[r²SCAN] La8Co2Ru (C2/m): atomic volume = 31 Å^3/atom
[HSE06] Lu(OH)2Cl (P2_1/m): ε∞ = 3.25, index of refraction = 1.80, Δn = 0.071, below-gap reflectance = 0.082, electronic polarizability = 6.91 Å³ per formula unit